According to r²SCAN+U, Mn1 O13 Te6 [R3̄, rhombohedral] has an elastic constant C11 of 97.6 GPa, an elastic constant C12 of 20.2 GPa, an elastic constant C13 of 12.8 GPa, an elastic constant C33 of 92.9 GPa, an elastic constant C44 of 22.2 GPa and an elastic constant C14 of 0.0 GPa.

According to r²SCAN+rVV10, C₁₂H₈O₂ [P2₁/c, monoclinic] has an elastic constant C44 of 9.5 GPa, an elastic constant C55 of 7.5 GPa, an elastic constant C66 of 5.5 GPa, an elastic constant C15 of 0.6 GPa, an elastic constant C25 of 1.5 GPa and an elastic constant C35 of 8.3 GPa.

At the r²SCAN level, Fe5Al6 [Immm] shows an elastic constant C44 of 101 GPa, an elastic constant C55 of 97.1 GPa and an elastic constant C66 of 90.6 GPa.

According to r²SCAN, K1 P2 Pu1 S7 [P2₁/c, monoclinic] has an elastic constant C46 of 1.7 GPa.